DFT results

hafnium zirconium boride (HfZrB4) (#191), (11-20) face, thickness t = 6.3 Å by r²SCAN -> electron work function 4.13 eV
K2SiH2F4 (#12) by r²SCAN -> zz component of the H electric-field-gradient tensor in its principal axis system 1.22 ×10²¹ V/m², EFG asymmetry parameter η at the H site 0.09, modulus of the hydrogen nuclear quadrupole coupling e²Qq/h 0.084 MHz, max. NQR freq. (H) 0.065 MHz, zz component of the F electric-field-gradient tensor in its principal axis system 10.1 ×10²¹ V/m², EFG asymmetry parameter η at the F site 0.11